When NaIn5Se4S4 [F-43m] is calculated with r²SCAN+rVV10, the bulk modulus is 58 GPa.